Computed values

CN2Ta6 (#149)
functional: r2SCAN
cell volume: 120.7 Å³
number of formula units Z: 1